Calculated properties

1. Y2ScN3 in P-3m1, (11-20) surface, 6.7 Å film: DFT (PBEsol) valence band maximum below the vacuum level 3.0 eV
2. Ca3Nb2O8 in R-3m, (10-11) surface: r2SCAN meta-GGA valence band maximum below the vacuum level 5.7 eV
3. LuFrSe2, (11-20) slab, about 8 Å thick (on the ordered crystal's own axes): HSE06 hybrid DFT valence band maximum below the vacuum level 4.7 eV
4. (0001)-oriented HfS2 surface in #194, outermost layer S, subsurface Hf, from the bulk band edges: HSE06 hybrid DFT valence band maximum below the vacuum level 7.0 eV
5. (210)-oriented luzonite-type In0.25Ga0.75P surface, outermost layer P, subsurface InGa, from the bulk band edges: r2SCAN meta-GGA valence band maximum below the vacuum level 5.0 eV
6. (100)-oriented Zn3SSe2 surface in #119, 3.9 Å film: HSE06 hybrid DFT valence band maximum below the vacuum level 6.4 eV
7. (11-20)-oriented AlYCO surface in #186, outermost layer AlYCO, subsurface AlYCO, from the bulk band edges: r2SCAN meta-GGA valence band maximum below the vacuum level 3.6 eV
8. (001)-oriented V2NbTiO9F surface in #85: r2SCAN+U+rVV10 valence band maximum below the vacuum level 8.9 eV
9. (0001)-oriented Ba3IrC3N3 surface in #176, outermost layer Ba3IrC3N3, subsurface Ba3IrC3N3, from the bulk band edges: r2SCAN meta-GGA valence band maximum below the vacuum level 2.2 eV
10. Zn2Sn2AsP3 in C2, (100) surface, ending in half a plane of P over ZnSn, from the bulk band edges: HSE06 hybrid DFT valence band maximum below the vacuum level 5.5 eV
11. (100)-oriented Cd2GeP4 surface in #62, outermost layer Cd2GeP2, subsurface 2 P, from the bulk band edges: HSE06 hybrid DFT valence band maximum below the vacuum level 5.2 eV
12. Sc2Se3 in #166, 2D sheet, 2 layers: rVV10 valence band maximum below the vacuum level 6.4 eV
13. BaVN2 in Cmce, (010) surface, ending in Ba over N, from the bulk band edges: HSE06 hybrid DFT valence band maximum below the vacuum level 1.8 eV
14. (001)-oriented Sc2SrSe4 surface in #62, outermost layer Se, subsurface Sr, from the bulk band edges: HSE06 hybrid DFT valence band maximum below the vacuum level 5.7 eV
15. (010)-oriented fergusonite NbLuO4 surface, 5.4 Å film: HSE06 hybrid DFT valence band maximum below the vacuum level 8.2 eV
16. TeSeO4 in Cc, (100) surface, ending in O over TeSeO2, from the bulk band edges: r2SCAN meta-GGA valence band maximum below the vacuum level 7.2 eV
17. Mg4TeSe2S in P-4m2, (100) surface, ending in Mg2TeS over Mg2Se2, from the bulk band edges: r2SCAN+rVV10 valence band maximum below the vacuum level 5.9 eV
18. (001)-oriented UNa2Te2O10 surface in #12, outermost layer O, subsurface Te, from the bulk band edges: HSE06 hybrid DFT valence band maximum below the vacuum level 7.5 eV
19. (010)-oriented ThCuCsTe3 surface in #63: r2SCAN+rVV10 valence band maximum below the vacuum level 2.6 eV
20. Cu2MoSe4 in I-42m, sheet, 2 layers: optB86b-vdW valence band maximum below the vacuum level 5.4 eV
21. (021)-oriented NiSO4 surface in #62: r2SCAN+U valence band maximum below the vacuum level 8.1 eV
22. (001)-oriented Cs2KRhC6N6 surface in #14, outermost layer N, subsurface a half-occupied layer of Cs and C, from the bulk band edges: HSE06 hybrid DFT valence band maximum below the vacuum level 7.6 eV
23. CaGa2SiN4 in I-42m, (100) surface, 7.4 Å film: r2SCAN meta-GGA valence band maximum below the vacuum level 5.4 eV
24. SrNb8O14 in Pbam, (110) surface, ending in half a plane of Sr2O2 over Nb, from the bulk band edges: r2SCAN meta-GGA valence band maximum below the vacuum level 3.9 eV
25. (0001)-oriented SnCa2Se3 surface in #164, outermost layer a half-occupied layer of Sn, subsurface Se, from the bulk band edges: HSE06 hybrid DFT valence band maximum below the vacuum level 4.5 eV
26. (10-14)-oriented calcite-type VBO3 surface in #167, outermost layer O, subsurface VBO, from the bulk band edges: HSE06 hybrid DFT valence band maximum below the vacuum level 6.8 eV
27. (010)-oriented GaInTe3 surface in #9, 6.4 Å film: SCAN+rVV10 valence band maximum below the vacuum level 5.5 eV
28. (110)-oriented half-Heusler RhThSb surface, outermost layer RhThSb, subsurface RhThSb, from the bulk band edges: HSE06 hybrid DFT valence band maximum below the vacuum level 3.9 eV
29. Ag3PdF7 in Cm, (100) surface, ending in 2 F over F, from the bulk band edges: HSE06 hybrid DFT valence band maximum below the vacuum level 7.9 eV
30. YZnAsO in R-3m, (11-20) surface, 3.9 Å film: r2SCAN+D3(BJ)-ATM valence band maximum below the vacuum level 4.9 eV
31. InAl11O17 in P63/mmc, (0001) surface, ending in half a plane of InO over Al, from the bulk band edges: r2SCAN meta-GGA valence band maximum below the vacuum level 5.9 eV
32. (10-11)-oriented NiFeTi2Sb2 surface in #160, outermost layer Ti, subsurface Sb and Fe, from the bulk band edges: r2SCAN meta-GGA valence band maximum below the vacuum level 3.7 eV